DFT (r2SCAN) gives Ag2 F8 Pd1 (C2/m, No. 12) a cell volume (Z = 2) of 296.1 Å³.
r²SCAN+rVV10 gives Ni1 Ta1 Te2 (P3m1, No. 156) a cell volume (Z = 1) of 95.68 Å³.
DFT (r2SCAN) gives rocksalt barium oxide a cell volume (Z = 4) of 170.2 Å³ and a volume per atom of 21.28 Å³.
MACE-MPA-0 (machine-learned potential) gives vanadium phosphide (P6_3/mmc, No. 194) a cell volume (8 atoms) of 106.2 Å³.
r²SCAN+rVV10 predicts that ScAu (Pm-3m) has a cell volume (2 atoms) of 38.28 Å³ and a volume per atom of 19.14 Å³.
DFT (r2SCAN) predicts that Al1 As2 Cu5 K1 Ni1 (R3m, No. 160) has a cell volume (hexagonal axes) of 477.6 Å³ and a number of formula units Z of 3.
DFT (LDA) predicts that antifluorite sodium oxide has a cell volume of 159.5 Å³ and a number of atoms in the cell of 12.
DFT (PBEsol) predicts that beta-HgS (F-43m) has a cell volume of 204.2 Å³ and a number of formula units Z of 4.
RPBE gives 3C-aluminum nitride a cell volume (Z = 4) of 86.09 Å³.
PET-OMat-S (machine-learned potential) gives Br1 Cs5 H4 (C2/m, No. 12) a cell volume (Z = 2) of 747.5 Å³.
DFT (PBEsol) predicts that Ba1 Mg2 O8 P2 (R-3, No. 148) has a cell volume (hexagonal axes, 39 atoms) of 467.4 Å³.
DFT (r2SCAN) predicts that Li2 Na1 S6 Sc3 (C2/m, No. 12) has a cell volume (24 atoms) of 450.0 Å³ and a volume per atom of 18.75 Å³.